Computed values

Compound & Symmetry & Functional & Remark & Result \\
\hline
Li₆CdTl₅ & P3m1, No. 156 & DFT-PBEsol & - & unit cell volume 241.6 Å³; number of atoms in the cell 12; volume per atom 20.13 Å³ \\
NaIn2CrCl6 & P21/c & r2SCAN+U+rVV10 & - & unit cell volume (Z = 2) 494.8 Å³ \\
K₂GeClBr₅ & I4mm, No. 107 & PET-OMat-S (machine-learned potential) & - & unit cell volume 588.0 Å³; number of atoms in the cell 18 \\
InAlS₃ & R3c, No. 161 & PET-OMat-S (machine-learned potential) & - & unit cell volume (hexagonal axes, 30 atoms) 597.8 Å³ \\
CrMo2Se2S4 & R3m & r2SCAN+rVV10 & - & unit cell volume (hexagonal axes, Z = 3) 504.1 Å³; volume per atom 18.67 Å³ \\
MnFeHfSn2 & I-4m2 & DFT (LDA) & - & unit cell volume 174.8 Å³; number of atoms in the cell 10 \\
chalcopyrite CuGaSe₂ & - & r2SCAN0 & - & unit cell volume (16 atoms) 347.5 Å³ \\
W₆GeSi & Pm3̄, No. 200 & SevenNet-0 (machine-learned potential) & - & unit cell volume 123.6 Å³; number of formula units Z 1; volume per atom 15.45 Å³ \\
Ni₂InAlO₅ & C2/m, No. 12 & hybrid DFT (HSE06) & - & unit cell volume (144 atoms) 1496 Å³ \\
Cs₂TaPAs & Immm, No. 71 & DFT-PBEsol & doubtful: it relaxed to a cell whose proportions differ from the given one's by over 8% & unit cell volume (Z = 2) 339.7 Å³ \\
Nb₂Au & P4/nmm, No. 129 & DFT-PBEsol & - & unit cell volume (Z = 2) 104.2 Å³ \\
ZrPd₃B & Pm3̄m, No. 221 & GAM & - & unit cell volume 76.03 Å³; number of atoms in the cell 5; volume per atom 15.21 Å³ \\
Ag₂HgGeSe₂S₂ & C2, No. 5 & r2SCAN+rVV10 & - & unit cell volume 384.2 Å³; number of atoms in the cell 16; volume per atom 24.01 Å³ \\
WTe2 & P63/mmc & rev-vdW-DF2 & - & unit cell volume (Z = 4) 315.2 Å³; volume per atom 26.27 Å³ \\
Ta₂CoSi₂ & C2/m, No. 12 & DFT (r2SCAN) & - & unit cell volume (Z = 4) 278.6 Å³; volume per atom 13.93 Å³ \\
skutterudite SrCo₄Sb₁₂ & - & DFT (r2SCAN) & - & unit cell volume 773.5 Å³; number of formula units Z 2 \\
MgPdAu₆ & Fmmm, No. 69 & DFT (r2SCAN) & - & unit cell volume (Z = 4) 545.6 Å³ \\
BaBi₂Mo₄O₁₆ & C2/c, No. 15 & DFT (r2SCAN) & - & unit cell volume (Z = 4) 1339 Å³ \\
K3As2Br9 & P63/m & r2SCAN+rVV10 & - & unit cell volume (Z = 2) 876.4 Å³ \\
bcc Nb & - & DFT-PBE & - & unit cell volume 36.35 Å³; number of atoms in the cell 2; volume per atom 18.18 Å³ \\
NbICl & P1̄, No. 2 & r2SCAN+rVV10 & - & unit cell volume 530.6 Å³; number of formula units Z 6 \\
BaCaAg2Sn2 & Imm2 & MACE-MPA-0 (machine-learned potential) & - & unit cell volume 338.3 Å³; number of formula units Z 2 \\
Gd₃YCu₂O₈ & Amm2, No. 38 & DFT (r2SCAN) & - & unit cell volume (28 atoms) 353.9 Å³ \\
AuNiSe₂ & Amm2, No. 38 & DFT-PBEsol & - & unit cell volume 496.5 Å³; number of atoms in the cell 24; volume per atom 20.69 Å³ \\